First-principles data

With AMSET without the carriers' screening of phonons (r2SCAN's bands fitted to HSE06's, with spin-orbit coupling), we obtain for tetragonal CdSiSb$_2$ (I$\bar{4}$2d) a mobility with 10¹⁹ holes per cm³ at 600 K by AMSET of 174 cm²/(V s).